Simulation summary

Calculations on Mn3VTe8 (manganese vanadium telluride) (space group #166) with r2SCAN+rVV10 yield a ΔE_hull of 30 meV atom⁻¹, an atomisation energy per atom of 3.36 eV atom⁻¹, an electronic density of states at the Fermi level N(EF) of 0.40 per eV per atom, a γ_bare of 11.3 mJ/(mol K²), a density ρ of 6.36 g/cm^3 and a ΔHf (incl. SOC) of -0.417 eV atom⁻¹.